diamond-cubic Ge (Fd-3m), interstitial Co, in the growth that favours it most; r²SCAN with HSE06 band edges; E_f(q = +1, E_F = E_VBM) 2.06 eV; E_f(q = -1, E_F = E_VBM) 3.57 eV